r2SCAN run on Ba₃GaGe₃ (Imm2) finished: B0 = 37 GPa
r2SCAN run on Zr₄O (Pm3̄m) finished: B0 = 131 GPa
r2SCAN run on Na₃WO₄Cl (P4/nmm) finished: B0 = 40 GPa
r2SCAN+U run on FeOsO4 (P-421m) finished: B0 = 230 GPa
r2SCAN run on HfTi3As2P2 (P3m1) finished: B0 = 137 GPa
PET-OMAD-S (machine-learned potential) run on Hf₂CuPd (P2₁/m), superlattice with 2/2 periodicity finished: B0 = 134 GPa
r2SCAN run on CsCuFe₂Se₄ (Ccc2) finished: B0 = 19 GPa
r2SCAN run on LaUPt₂ (Pmmn) finished: B0 = 99 GPa